DFT results

At the PBE level, tricobalt tetrasulfide (Co3S4) (Fd-3m, no. 227) shows a unit cell volume of 801.2 Å³ and a number of atoms in the cell of 56. According to r2SCAN, ScNb2Ga2 (P4/mbm, no. 127) has a unit-cell volume (10 atoms) of 176.3 Å³.